Calculated properties

Compound, Symmetry, Theory, r2SCAN-calculated average linear thermal expansivity at room temperature [10⁻⁶/K], Linear thermal expansivity α averaged from 300 K to 1000 K using the r2SCAN meta-GGA [10⁻⁶/K], "Grüneisen γ (300 K, r²SCAN)", (∂P/∂T)_V at room temperature (r2SCAN) [MPa/K]
Co1 Ni1 V6, "Pm-3, cubic", "r2SCAN, quasi-harmonic to first order", 7.0, 7.6, 1.46, 4.54
ZnFeCrO4, Imma, "r2SCAN, quasi-harmonic to first order", 5.4, 6.9, 1.01, 3.04
Ca3 Li4 N6 Si2, "C2/m, monoclinic", "r2SCAN, quasi-harmonic to first order", 12.1, 14.5, 1.43, 3.70